First-principles data

r²SCAN+rVV10 run on C20H14F4O4 (P-1, #2) finished: m_e* = 9.00 m0
BEEF-vdW run on Si3C (P-6m2, #187) finished: D(E) averaged from about 0.4 eV below to about 0.4 eV above E_F = 0.128 states/eV per atom
r2SCAN meta-GGA run on Co5Ga4 (I4/mmm) finished: crystal density = 9.07 g/cm3, energy relative to competing phases = 23 meV/atom, E_coh = 4.03 eV/atom, DOS at the Fermi level = 0.47 per eV per atom
r²SCAN+rVV10 shifted to the HSE06 gap run on C21H17N (P-1) finished: photon energy at which the direct absorption coefficient reaches 1 μm⁻¹ = 3.52 eV, calculated offset of the absorption onset above the band gap = 0.68 eV, photon energy at which the direct absorption coefficient reaches 10 μm⁻¹ = 4.18 eV, direct-transition absorption coefficient α(589 nm) = 0.00 per μm, theoretical maximum power conversion efficiency of a 0.5 μm thick solar cell from direct absorption = 2.0 %